Simulation summary

[r2SCAN+U] Er₂Cu(SO₄)₂(TeO₃)₂ in #2: absolute local spin moment on Cu with SOC included and 4f moments omitted = 0.75 Bohr magnetons